When CaF2-type PtGa2 is calculated with r²SCAN, the unit cell volume is 209.0 Å³ and the number of formula units Z is 4.